HSE06 run on Cr4NiZnSe8 in F-43m finished: calculated minimum vertical gap between the valence and conduction bands = 1.28 eV
r²SCAN run on PdK2S2 in Immm finished: calculated minimum vertical gap between the valence and conduction bands = 1.84 eV
HSE06 run on C20H16N2O in P-1 finished: calculated minimum vertical gap between the valence and conduction bands = 3.84 eV, calculated SOC-corrected band gap = 3.80 eV
HSE06 run on Ta2CuO6 in P21/c finished: calculated minimum vertical gap between the valence and conduction bands = 3.52 eV, ρ = 8.42 g/cm³, energy relative to competing phases = 22 meV per atom